DFT results

According to r2SCAN+rVV10, Pb₂CuO₃ [No. 72] has a unit cell volume of 426.5 Å³, a number of atoms in the cell of 24 and a volume per atom of 17.77 Å³.